Computed values

With HSE, we obtain for monoclinic HgCrSeO₆ in C2 a calculated band gap of 2.4 eV.

Calculations on monoclinic cadmium orthovanadate in P2₁ with HSE yield a calculated band gap of 4.4 eV.

Calculations on triclinic Rb₈Li₈Mg₇TiO₁₆ in P1 with HSE yield a calculated band gap of 1.0 eV.

With HSE, we obtain for DyNiIn2 in Cmcm a calculated band gap of 0.0 eV.

Calculations on monoclinic Au₆Ga₂Sb in C2/m with r²SCAN yield a calculated band gap of 0.0 eV.

Calculations on orthorhombic RbEuGaTe₃ in Cmcm with r²SCAN+rVV10 yield a calculated band gap of 0.0 eV.

With r²SCAN, we obtain for orthorhombic MgPdAl₂ in Pnma a calculated band gap of 0.0 eV.

With HSE, we obtain for orthorhombic Sr₂AuGe in Amm2 a calculated band gap of 0.0 eV.